Calculated properties

r2SCAN+rVV10 run on C20H16Br2 (P-1) finished: cell volume V (38 atoms) = 385.7 Å³, volume per atom = 10.15 Å³
DFT (r2SCAN) run on Na6O2ClBr (Cmmm) finished: cell volume V = 363.9 Å³, number of formula units Z = 2, volume per atom = 18.19 Å³
DFT (r2SCAN) run on AuPt3Ba4 (P-3m1) finished: cell volume V = 251.0 Å³, number of atoms in the cell = 8
SevenNet-0+D3(BJ) (machine-learned potential) run on Na2Li4CdCl8 (I4/mmm) finished: cell volume V = 587.0 Å³, number of atoms in the cell = 30